Calculated properties

Crystal & Space group & Functional & Absorption cross section per particle volume (C_abs/V) for a small sphere immersed in water, 400 to 700 nm [μm²/μm³] & Absorption cross section per particle volume (C_abs/V) for a small sphere immersed in water, 700 to 1350 nm [μm²/μm³] \\
\hline
rhombohedral Sc8C3NSe3 & R-3m, #166 & DFT (r2SCAN) & 12 & 6.5 \\
tetragonal Ag4Au4Te & I4/mmm, #139 & DFT (r2SCAN) & 20 & 4.2 \\
tetragonal Pr2Ni2Cd & P4/mbm, #127 & DFT (r2SCAN) & 17 & 4.7 \\
HfZnGa6 & P4/mmm & DFT (r2SCAN) & 7.0 & 2.0 \\